{"compound": "TaNb2AsO10", "space_group": "Amm2", "method": "PBE", "unit cell volume [Å³]": 457.2, "number of atoms in the cell": 28}
{"compound": "Ti-Ni-Zn compound TiNiZn2", "space_group": "F-43m", "method": "r2SCAN", "unit cell volume (Z = 4) [Å³]": 210.1, "volume per atom [Å³]": 13.13}
{"compound": "trigonal elemental selenium", "space_group": "P3221", "method": "PET-OMat-S (machine-learned potential)", "unit cell volume (3 atoms) [Å³]": 89.47, "volume per atom [Å³]": 29.82}
{"compound": "InAlO3 (indium aluminum oxide)", "space_group": "C2/m", "method": "MACE-MPA-0+D3(BJ) (machine-learned potential)", "unit cell volume [Å³]": 233.5, "number of atoms in the cell": 20}
{"compound": "HfZr2SiO8", "space_group": "Amm2", "method": "MACE-MPA-0 (machine-learned potential)", "unit cell volume [Å³]": 268.1, "number of atoms in the cell": 24}
{"compound": "Sc-Co-Sn compound Sc6Co2Sn", "space_group": "Immm", "method": "r2SCAN", "unit cell volume [Å³]": 726.8, "number of formula units Z": 4, "volume per atom [Å³]": 20.19}
{"compound": "Cs2NaLiTeSe", "space_group": "I212121", "method": "LDA", "unit cell volume [Å³]": 765.2, "number of formula units Z": 4}
{"compound": "Na3Tl3FeO8", "space_group": "C2/m", "method": "r2SCAN", "unit cell volume [Å³]": 409.8, "number of formula units Z": 2, "volume per atom [Å³]": 13.66}
{"compound": "spinel LiCrGeO4", "space_group": "Imma", "method": "HSE06", "unit cell volume [Å³]": 275.8, "number of atoms in the cell": 28}
{"compound": "NaLiB2Br8", "space_group": "Amm2", "method": "PET-MAD-S 1.6 (machine-learned potential)", "unit cell volume [Å³]": 773.1, "number of formula units Z": 2, "volume per atom [Å³]": 32.21}
{"compound": "Zr2Se3S3", "space_group": "Pm", "method": "rev-vdW-DF2", "unit cell volume [Å³]": 182.2, "number of atoms in the cell": 8}
{"compound": "Ti-Mo-W-Cr compound Ti4MoWCr6", "space_group": "I4/mmm", "method": "BEEF-vdW", "unit cell volume [Å³]": 332.9, "number of atoms in the cell": 24, "volume per atom [Å³]": 13.87}